| compound | space group | system | theory | remark | result | experiment |
|---|---|---|---|---|---|---|
| rhombohedral Pr(HCO2)3 | No. 160 | - | r2SCAN | - | single-axis rms displacement u_rms (Pr, 298 K) 0.076 angstrom; single-axis rms displacement u_rms (H, 298 K) 0.212 angstrom; single-axis rms displacement u_rms (C, 298 K) 0.111 angstrom; single-axis rms displacement u_rms (O, 298 K) 0.118 angstrom | - |
| CdI2-type MgI2 | No. 164 | - | LDA | - | unit cell dimension a 4.076 angstrom; length of lattice vector c 6.688 angstrom | a = 4.14 Å (CdI2 type) |
| monoclinic C8H32B6CrO2 | No. 14 | at p = 6 GPa | rVV10 | not the ground state; doubtful: a reported test of magnetic order or of stability may not show what is said of it | maximum local spin moment 1.513 Bohr magnetons | - |
| orthorhombic ZrO(SO4) | No. 62 | - | r2SCAN | has imaginary modes; without LO-TO splitting | ω_max(Γ) 1261 cm^-1 | - |
| rhombohedral Sc4Zn3Al | No. 166 | - | r2SCAN | - | mean atomic volume 18.7 A^3/atom | - |
| PdAu | Pm-3m | - | r2SCAN | - | minimum palladium–gold bond distance d_min 2.77 angstrom | - |
| trigonal Ba2Au | No. 164 | +1.5% [11-20]/[0001] shear strain | PET-OMat-S (machine-learned potential) | - | frequency of the lowest Γ-point optical mode (negative values denote imaginary frequencies) 57.62 cm^-1 | - |
| cubic FeNi2Sb | No. 225 | - | PET-OMat-S (machine-learned potential) | not the ground state | mean atomic volume 13.5 A^3/atom | - |
| Ti3V | Fm-3m | - | r2SCAN | - | N_3d(EF) of Ti in states/(eV·Ti atom) 0.76; N_3d(EF) of V in states/(eV·V atom) 0.37 | - |
| rhombohedral Bi2SnTe4(10-110) surface | No. 166 | Te-terminated, with Bi beneath, from the bulk band edges | r²SCAN+rVV10 | - | VBM depth below vacuum 4.74 eV | - |
| orthorhombic Ca2Cr2O5 | No. 46 | - | r²SCAN+U | without LO-TO splitting | ω_max(Γ) 800 cm^-1 | - |
| amorphous Hf2Si2O5N2 | - | Pb on Hf's site, mean over sites | HSE06 | this method missed its lab check in oxides; a learned potential made the glass; only 1 of 6 sites gave a value | vertical (Franck–Condon) +1 → 0 transition level above the VBM 1.67 eV; vertical (Franck–Condon) +1 → 0 transition level below the CBM 2.64 eV | - |
| monoclinic RbKAgAs | No. 11 | - | r²SCAN+rVV10 | - | computed band gap 1.46 eV | - |
| monoclinic IrCuO3 | No. 12 | - | PBEsol+DMFT | - | max. long-lived d moment (PM state) 0.900 Bohr magnetons; largest equal-time local magnetic moment of any d shell 0.985 Bohr magnetons | - |
| trigonal ordered NbSe0.5S1.5 | No. 156 | - | r²SCAN+rVV10 | - | avg. Bader charge (Nb) 1.68 e; avg. Bader charge (Se) -0.71 e; avg. Bader charge (S) -0.88 e | - |
| orthorhombic Li5MnCl8 | No. 65 | - | r²SCAN+U shifted to the HSE06 gap | - | computed onset energy in excess of the band gap Eg 0.69 eV; direct optical absorption onset E_onset at 10 μm⁻¹ 2.82 eV; direct contribution to the absorption coefficient at 589 nm 0.0071 per μm; photovoltaic efficiency limit of a 0.5 μm film from direct optical transitions 6.8 % | - |